Computed values

According to r²SCAN+rVV10, WFeBi2 (P-3m1) has a unit cell volume (80 atoms) of 1967 Å³.

At the r²SCAN+rVV10 level, Rb2MnI6 (I4/m) shows a unit cell volume (18 atoms) of 692.6 Å³.